Calculated properties

Mg2Cd3TeS4 (space group I-4m2, #119) was studied in r2SCAN + spin-orbit coupling, where its intrinsic S_aa(900 K) equals -191 μV/K and its intrinsic S_cc(900 K) equals -796 μV/K.